Computed values

DFT (r2SCAN) run on F₉Li₅Mg₂O₂Sr₂ (P4mm) finished: unit cell volume (80 atoms) = 866.4 Å³
r2SCAN+rVV10 run on BaGa₄La₃ (Pmmn) finished: volume of the unit cell = 468.3 Å³, number of atoms in the cell = 16
DFT-PBEsol run on CdO₂Sr (Pnma) finished: conventional cell volume = 237.4 Å³, number of atoms in the cell = 16, volume per atom = 14.84 Å³
r2SCAN-L run on delafossite silver indium oxide finished: cell volume (hexagonal axes) = 180.1 Å³, number of formula units Z = 3
DFT-PBEsol run on GaVO₄ (gallium orthovanadate) (Cmcm) finished: conventional cell volume = 275.9 Å³, number of atoms in the cell = 24
DFT (r2SCAN) run on NiPSc (Pnma) finished: unit cell volume = 166.4 Å³, number of formula units Z = 4, volume per atom = 13.87 Å³
r2SCAN+rVV10 run on NaAgIn2Te4 (I-42m) finished: cell volume (16 atoms) = 564.3 Å³
DFT (r2SCAN) run on WPd12 (Im-3) finished: unit cell volume = 403.3 Å³, number of formula units Z = 2, volume per atom = 15.51 Å³
DFT (r2SCAN) run on In₂La₃Mg₃Pd (P6̄2m) finished: volume of the conventional unit cell (9 atoms) = 245.6 Å³
MACE-MPA-0 (machine-learned potential) run on Al₆Co₈GaIn (Fmmm) finished: unit cell volume = 774.9 Å³, number of formula units Z = 4
optPBE-vdW run on MgRh₂Y₂ (Immm) finished: volume of the conventional unit cell (Z = 2) = 211.1 Å³
DFT-PBEsol run on RhGe (rhodium monogermanide) (P6₃mc) finished: conventional cell volume = 80.60 Å³, number of formula units Z = 2, volume per atom = 20.15 Å³
rVV10 run on pyrite-type silicon(IV) oxide (Pa3̄) finished: volume of the unit cell = 91.70 Å³, number of atoms in the cell = 12
DFT (r2SCAN) run on Hf2NiAl3 (R-3m) finished: unit-cell volume (hexagonal axes) = 290.0 Å³, number of formula units Z = 3, volume per atom = 16.11 Å³
SevenNet-0 (machine-learned potential) run on TaMnIrTl (F-43m) finished: unit cell volume = 267.4 Å³, number of atoms in the cell = 16
r2SCAN+rVV10 run on Bi₄In₄K₃ (C2/m) finished: unit cell volume = 797.5 Å³, number of formula units Z = 2, volume per atom = 36.25 Å³
r2SCAN+rVV10 run on Tl3MnSn2Se6 (C2/m) finished: cell volume = 626.9 Å³, number of formula units Z = 2
r2SCAN+U+rVV10 run on NiPd(NH3)4(C2O4)2·4H2O (I222) finished: unit-cell volume = 751.8 Å³, number of atoms in the cell = 84
DFT (r2SCAN) run on In₃Zr₂ (P4/m) finished: unit-cell volume (10 atoms) = 221.6 Å³
optB86b-vdW run on W2IrNi (Pmm2) finished: volume of the conventional unit cell = 56.57 Å³, number of formula units Z = 1
DFT (r2SCAN) run on Gd₂HgS₄ (I4̄2d) finished: cell volume = 710.9 Å³, number of atoms in the cell = 28
DFT-PBE run on Ti (Im-3m) finished: cell volume (2 atoms) = 34.32 Å³
DFT (LDA) run on MnNiSeTe (P3m1) finished: volume of the conventional unit cell = 69.17 Å³, number of atoms in the cell = 4
DFT (r2SCAN) run on Ca2SnTe3 (I4/mmm) finished: unit cell volume = 392.4 Å³, number of atoms in the cell = 12, volume per atom = 32.70 Å³